We ran PBEsol+DMFT on tetragonal NbOF2 (P4/mmm, no. 123) and found that its electronic heat capacity coefficient γ is 30.632 mJ/(mol K²).